DFT results

Task: estimate the r2SCAN+rVV10 result for NiGa2Se4 (P-3m1, trigonal) (at 300 K).
Answer: lattice thermal conductivity (a) 14 W/(m K), lattice thermal conductivity (b) 14 W/(m K) and lattice thermal conductivity (c) 1.6 W/(m K)

Task: estimate the r2SCAN result for BaMg9Al3 (C2/m).
Answer: nearest neighbours (Al–Al) 2.89 Å, nearest neighbours (Mg–Al) 2.89 Å, nearest neighbours (Mg–Mg) 2.97 Å and nearest neighbours (Ba–Mg) 3.61 Å

Q: What does r2SCAN give for NaCuPO4 (P212121)?
A: The mean on site force constant (Na) is 45 N/m, the mean on site force constant (Cu) is 209 N/m, the mean on site force constant (P) is 970 N/m and the mean on site force constant (O) is 329 N/m.

Q: What does r2SCAN give for elpasolite Cs2NaLaF6?
A: The magnetic moment is 0.00 μB per atom.

Q: What does rev-vdW-DF2 give for Hf4TiSe5Te5 (P3m1, trigonal) (+1.5% uniaxial strain along [1-100])?
A: The density of states within about 0.4 eV of the Fermi level is 0.333 states/eV per atom, the energy relative to the unstrained cell is 1.613 meV/atom and the uniaxial stress, positive in tension is 1.293 GPa.

Q: What does HSE06 give for the (1 0 0) face of Zn2AlO2N (Cmc21, orthorhombic) (ZnO-terminated, with AlN beneath, from the bulk band edges)?
A: The surface ionization energy is 6.47 eV.

Q: What does r2SCAN + SOC give for monoclinic InSe (C2/m)?
A: The undoped Seebeck coefficient (600 K) is -190 μV/K and the undoped Seebeck coefficient (900 K) is -186 μV/K.

Task: estimate the r2SCAN+DMFT at 600 K with a fixed double counting result for YCo2Cu (R-3m, rhombohedral) (double counting: fixed, bands: r2scan, kelvin: 600).
Answer: magnetic ions' share of the states at the poorer edge of the gap by DMFT, taken as 0 if there is no gap or a wide band sets it 0.00 %

Q: What does r2SCAN give for Cs2CdSnF6 (P4/mmm, tetragonal)?
A: The electrons per atom (filled shells, Cs 5p) is 5.9, the band centre from the valence band top (filled shells, Cs 5p) is -8.80 eV, the electrons per atom (filled shells, Cd 4d) is 9.9, the band centre from the valence band top (filled shells, Cd 4d) is -8.71 eV, the electrons per atom (filled shells, Sn 5s) is 1.8 and the band centre from the valence band top (filled shells, Sn 5s) is -4.58 eV.

Task: estimate the r2SCAN+U result for SrCo4O8 (C2/m, monoclinic).
Answer: energy above hull 29 meV/atom and density 4.68 g/cm³

Q: What does r2SCAN give for Zr2ON2 (C2/m, monoclinic)?
A: The density is 6.18 g/cm³, the energy above competing phases is 59 meV/atom and the cohesive energy is 7.09 eV/atom.

Q: What does r2SCAN with HSE06 band edges give for a vacancy on the O sublattice (VO) in monoclinic LaTaO4 (P21/c, monoclinic) (site 4e at 0.16 -0.01 0.14, in the growth that favours it most) (remark: further charges may be stable)?
A: The formation energy with Fermi level at valence band top (charge +2) is -6.49 eV, the formation energy with Fermi level at valence band top (charge +1) is -2.52 eV and the formation energy with Fermi level at valence band top (charge 0) is 1.78 eV.

Q: What does r2SCAN give for Ta2NiAl3 (R-3m)?
A: The mean Bader charge (Ta) is 0.29 e, the mean Bader charge (Ni) is -3.54 e and the mean Bader charge (Al) is 0.99 e.

Task: estimate the r2SCAN result for the Ni–Ta exchange defect in TaNiAs (Pnma, orthorhombic) (charge: 0).
Answer: energy to exchange two nearby atoms 2.47 eV

Q: What does r2SCAN with HSE06 band edges give for a N atom occupying an O lattice site (NO) in Sr6ZrO8 (Fm-3m, cubic) (site 24e at 0.21 0 0) (remark: further charges may be stable)?
A: The zero phonon line (electron capture at charge 0) is 2.87 eV, the relaxation energy (electron capture at charge 0) is 1.10 eV, the mean phonon energy (electron capture at charge 0) is 46 meV, the lower bound on the Huang Rhys factor (electron capture at charge 0) is 24.1, the classical barrier to nonradiative capture (electron capture at charge 0) is 0.71 eV and the emission peak if radiative (electron capture at charge 0) is 1.77 eV.

Q: What does an optimally tuned hybrid with spin-orbit coupling give for CdBe3Te4 (I-42m, tetragonal)?
A: The theoretical band gap is 2.82 eV.

Task: estimate the r2SCAN+rVV10 result for Rb2NbI4Cl2 (C2/m).
Answer: quadrupole coupling size (Nb) 16.3 MHz, highest NQR line (Nb) 2.71 MHz, field gradient Vzz (I) 30.5 ×10²¹ V/m², field gradient's asymmetry (I) 0.17, quadrupole coupling size (I) 507 MHz and highest NQR line (I) 151 MHz

Q: What does r2SCAN give for the (201) surface of Mo2TcSi (P42/mmc)?
A: The surface energy is 2.65 J/m².

Q: What does r2SCAN give for NiPdSb (P4/nmm, tetragonal)?
A: The field gradient Vzz (Ni) is 0.90 ×10²¹ V/m², the field gradient's asymmetry (Ni) is 0.00, the quadrupole coupling size (Ni) is 3.54 MHz, the highest NQR line (Ni) is 1.77 MHz, the field gradient Vzz (Pd) is -2.01 ×10²¹ V/m² and the field gradient's asymmetry (Pd) is 0.00.

Task: estimate the r2SCAN result for BaEuCu2S2F2 (P4mm, tetragonal).
Answer: quadrupole coupling size (Eu) 43.7 MHz, highest NQR line (Eu) 13.1 MHz, field gradient Vzz (Cu) -1.05 ×10²¹ V/m², field gradient's asymmetry (Cu) 0.50, quadrupole coupling size (Cu) 5.59 MHz and highest NQR line (Cu) 2.91 MHz

Task: estimate the PET-OMat-S (machine-learned potential) result for Ta2W2Ir (I4/mmm, tetragonal) (remark: without LO-TO splitting).
Answer: highest zone-center phonon 197 cm⁻¹

Task: estimate the HSE06 + SOC result for electrons in Y2Be2GeO7 (P-421m).
Answer: Seebeck coefficient at 600 K (doping 1e+18 per cm³) -498 μV/K, Seebeck coefficient at 600 K (doping 1e+19 per cm³) -302 μV/K and Seebeck coefficient at 600 K (doping 1e+20 per cm³) -128 μV/K

Task: estimate the r2SCAN + SOC result for positive charge carriers (holes) in RbF·H2O (Pnma, orthorhombic) (remark: The holes are so heavy that they may hop rather than move in bands, which the calculation assumes).
Answer: Seebeck coefficient at 300 K (doping 1e+18 per cm³) 815 μV/K, Seebeck coefficient at 300 K (doping 1e+19 per cm³) 616 μV/K, Seebeck coefficient at 300 K (doping 1e+20 per cm³) 418 μV/K and Seebeck coefficient at 300 K (doping 1e+21 per cm³) 221 μV/K

Q: What does r2SCAN+U+rVV10 give for Mn2F7 (P-1)?
A: The electron density of states mass is 18 m_e, the effective density of conduction states at 300 K is 2e+21 per cm³, the distance to the next conduction band of its spin is 0.01 eV, the hole density of states mass is 26 m_e, the effective density of valence states at 300 K is 3.4e+21 per cm³ and the distance to the next valence band of its spin is 0.01 eV.

Q: What does GW (G₀W₀@r2SCAN) give for TiSi3O8 (Cmmm, orthorhombic)?
A: The theoretical smallest direct gap is 4.212 eV.

Task: estimate the HSE06 result for Rb2SiS3 (C2/m, monoclinic).
Answer: theoretical least direct gap 4.00 eV and theoretical band gap with spin-orbit coupling 3.90 eV

Task: estimate the r2SCAN+U result for Bi2V3(PO4)6 (P1, triclinic).
Answer: elastic constant (C24) -5.3 GPa, elastic constant (C25) 4.1 GPa, elastic constant (C26) -0.8 GPa, elastic constant (C34) 1.7 GPa, elastic constant (C35) 2.3 GPa and elastic constant (C36) 1.4 GPa

Task: estimate the r2SCAN+rVV10 result for C18H8Ag3N3O3 (C2/c, monoclinic).
Answer: electron effective mass 3.10 electron masses

Q: What does r2SCAN give for HfAu4Zn3 (P4/mmm, tetragonal)?
A: The width of hyperbolic range is 0.00 eV and the mean interband ε2 from 800 to 2500 nm is 37.

Task: estimate the r2SCAN result for La2Pd9Al (Cmmm, orthorhombic).
Answer: quadrupole coupling size (Al) 11.5 MHz and highest NQR line (Al) 3.30 MHz

Q: What does r2SCAN give for NaZnScCl6 (P-31c)?
A: The r2SCAN gap without the coupling is 4.20 eV.

Q: What does r2SCAN+rVV10 give for InZrSe2 (P-3m1, trigonal)?
A: The interband ε2 (3 eV) is 8.8 and the interband ε2 (5 eV) is 12.